First-principles data

Crystal; Symmetry; Case; Method; Remark; Result
C₁₆H₁₂FeO₂Se; P1̄; -; r²SCAN+rVV10 shifted to the HSE06 gap; -; "calculated onset above band gap 0.03 eV; onset of direct absorption at 10 per μm 3.84 eV; direct absorption at 589 nm 0.00 per μm; efficiency of an ideal solar cell 0.5 μm thick by direct absorption 6.2 %"
La2SnBr2; R-3m; +2% biaxial strain in the (0001) plane; HSE06+D3; -; calculated band gap 0.69 eV
Rb₂PtCl₆; Fm3̄m; substitutional Nd impurity at the Pt site (NdPt); hybrid DFT (HSE06); 4f levels left out; "transition level above valence band (+1/0) 0.65 eV; transition level below conduction band (+1/0) 2.51 eV; transition level above valence band (0/-1) 0.71 eV; transition level below conduction band (0/-1) 2.44 eV"
VGe₂; I4/mmm; -; DFT (r2SCAN); -; mean interband ε2 from 800 to 2500 nm 25
Ni₂SiO₄ spinel; -; external pressure of 20 GPa; revM06; -; calculated band gap 7.54 eV
BaAgVS4; P21/m; -; r²SCAN+rVV10; -; formation energy -1.20 eV/atom
SrMnP₂O₇; P2₁/c; -; r²SCAN+U; -; "energy above hull 0.0 meV/atom; density 3.62 g/cm³"
Gd₄Si₃S₁₂; P2₁/c; -; DFT (r2SCAN); -; "effective density of valence states at 300 K 1.2e+20 per cm³; distance to the next valence band of its spin 0.00 eV; distance to the valence top of the other spin 0.06 eV"
MnFeNi₄; C2/m; -; DFT (r2SCAN); -; "magnetisation 1.56 T; spin polarisation at Fermi level -47 %"
YFeAl₃; Pnma; -; DFT (r2SCAN); -; calculated band gap 0.00 eV
BaSe2; C2/c; Sb on Se's site, in the growth that favours it most; r²SCAN+rVV10 with HSE06 band edges; -; "formation energy with Fermi level at valence band top (charge +1) 1.51 eV; formation energy with Fermi level at valence band top (charge -1) 2.98 eV"
Au₉Ga₂Bi; P6/mmm; -; DFT (r2SCAN); -; "plasma frequency 5.30 eV; rms Fermi velocity 8.86 ×10⁵ m/s; resistivity times mean free path 16.2 ×10⁻¹⁶ Ω m²; lowest plasma frequency 5.23 eV; highest plasma frequency 5.34 eV; resistivity times mean free path along best axis 15.9 ×10⁻¹⁶ Ω m²"